DFT-HSE06 predicts that AgPt₄ in R3̄m has a ΔH_f of -0.02 eV/atom.
DFT-r2SCAN predicts that GaZn₇Ag₄ in P3̄m1 has a mean atoms-in-molecules (AIM) charge on Ag of -0.18 e, a mean atoms-in-molecules (AIM) charge on Zn of 0.11 e and a mean atoms-in-molecules (AIM) charge on Ga of -0.08 e.
r2SCAN+rVV10 and r2SCAN gives Zn₄CdTe₄S in Imm2 a Raman shift of the strongest line of 149 cm^-1, a percent area of the most intense Raman band of 17, a Raman scattering efficiency of the most intense mode of 130 ×10⁻⁹ per cm per sr, a summed Raman efficiency ΣS_i (all peaks) of 810 ×10⁻⁹ per cm per sr and a Tr(ε_∞)/3 of 7.39.
r2SCAN with spin–orbit coupling predicts that In₂CuRh₄Cr in P4/mmm has a magnetocrystalline anisotropy energy per unit volume of 0.34 MJ/m³ and an E_MAE of 0.25 meV per magnetic atom.
Measurements on GaFe3 (Fm-3m) find an ordered moment of 1.5 μB (for Fe, 298 K, site A). DFT-HSE06 predicts that L12 GaFe₃ has a density of states N(E) averaged over approximately E_F ± 0.2 eV of 0.518 states/eV per atom, a spin polarisation of the electronic states near the Fermi level of -51.02 % and a highest spin moment of any atom of 2.929 Bohr magnetons.
DFT (LDA) gives AlP in P42/mnm (+3% biaxial strain in the (100) plane) a cell volume per atom of 21.4 A^3/atom.
DFT-HSE06 gives a V(O) center in Au₂Sr₄BaO₈ in I4/mmm (remark: further charges may be stable) a (2+/1+) level relative to the valence band maximum of 0.16 eV, a (2+/1+) level's depth below the conduction band minimum of 2.86 eV, a (1+/0) level relative to the valence band maximum of 1.32 eV and a (1+/0) level's depth below the conduction band minimum of 1.69 eV.
DFT-r2SCAN gives Ir₂ZrScLa in I4̄m2 a ⟨ε_2^inter⟩ (800–2500 nm) of 33.
DFT-r2SCAN gives Ti2VPt in Ama2 a largest local spin moment inside an integration sphere of 1.05 Bohr magnetons.
r2SCAN+rVV10 predicts that TiN (100) with a PtSn₂ (110) overlayer has a work of interfacial separation of 1.02 J/m^2, a shortest interfacial contact distance of 2.68 Å and a junction contact potential of 1.72 eV.
DFT-HSE06 predicts that La2PtPdP2 in P-6m2 has a density of states N(E) averaged over approximately E_F ± 0.2 eV of 0.195 states/eV per atom.
r2SCAN+rVV10 gives amorphous Se-Te-Ge (34 at.% Te and 26 at.% Ge, balance Se) (remark: a learned potential made the glass) an optical relative permittivity ε_opt of 9.68 and a static dielectric constant of 17.0.